Simulation summary

Formula & Space group & System & measured & Functional & Result \\
\hline
Y2Tl3 & Fdd2 & no spin & - & r2SCAN & ρ$_{calc}$ 9.75 g/cm³; E$_{coh}$ 3.30 eV per atom; total density of states (TDOS) at E$_{F}$ 0.66 per eV per atom \\
BeTe & F$\bar{4}$3m & at p = 2 GPa & BeTe (F-43m) at ambient pressure: band gap 2.8 eV & WC & calculated energy gap 1.76 eV \\